{"compound": "nickel monoselenide", "space_group": "R-3m", "system": "sheet, 4 layers thick", "method": "rVV10", "work function [eV]": 4.86}
{"compound": "magnesium platinum germanide Mg2PtGe2", "space_group": "C2/m", "system": "(112) surface", "method": "r²SCAN", "work function [eV]": 4.32}
{"compound": "Sc-Mn-Ir compound Sc2Mn3Ir", "space_group": "C2/m", "system": "(31-1) surface", "method": "r²SCAN", "work function [eV]": 3.72}
{"compound": "zirconium titanium arsenide ZrTiAs2", "space_group": "P-3m1", "system": "(11-20) surface, 3.7-Å-thick slab", "method": "GGA-PBEsol", "work function [eV]": 4.79}
{"compound": "scandium selenide Sc6Se5", "space_group": "C2/m", "system": "(10-1) surface", "method": "r²SCAN", "work function [eV]": 3.13}
{"compound": "YAuSi", "space_group": "P63/mmc", "system": "(10-10) surface, ending in half a plane of Y over AuSi", "method": "r²SCAN", "work function [eV]": 2.51}
{"compound": "titanium gallium germanide Ti2GaGe3", "space_group": "C222", "system": "(011) surface", "method": "r²SCAN", "work function [eV]": 4.32}
{"compound": "V-Ru-Fe compound V5Ru2Fe", "space_group": "I4/mmm", "system": "(100) surface, 10.3-Å-thick slab", "method": "GGA-PBEsol", "work function [eV]": 4.80}